Simulation summary

C3 Si1 Zr4 in P6₃/mmc by DFT-r2SCAN -> unit cell volume (Z = 2) 234.9 Å³
Pt6 Sb1 Sc1 in P4/mmm by DFT-r2SCAN -> unit-cell volume (Z = 1) 129.4 Å³
1T-LiTiS₂ in P3̄m1 by revTPSS -> volume of the unit cell (Z = 1) 62.42 Å³, volume per atom 15.61 Å³
Fe5Rh4Co in P4/m by DFT-PBE -> cell volume V (10 atoms) 131.9 Å³
Ba2 Hf1 P4 Rh2 Ti1 in C222 by DFT-PBEsol -> cell volume V 412.7 Å³, number of formula units Z 2
chalcopyrite AgAlTe₂ by optB86b-vdW -> cell volume (16 atoms) 490.3 Å³
Al2 Co2 Cu2 Hf1 Ti1 in P4̄m2 by DFT-r2SCAN -> unit cell volume 109.0 Å³, number of formula units Z 1
Sr2DyTaO6 in P21/c by r2SCANh -> volume of the unit cell (Z = 2) 280.2 Å³
C1 Hf3 N3 Ti1 in P4/mmm by DFT (LDA) -> unit cell volume 87.02 Å³, number of atoms in the cell 8
CsRbNa2Cd2O4 in Cm by r2SCAN+D3(BJ) -> conventional cell volume 372.8 Å³, number of atoms in the cell 20
Ir2 Nb1 Ru1 in P4/mmm by DFT-r2SCAN -> unit cell volume 58.80 Å³, number of atoms in the cell 4
Mn3Ru13 in Amm2 by DFT-r2SCAN -> volume of the conventional unit cell 433.6 Å³, number of atoms in the cell 32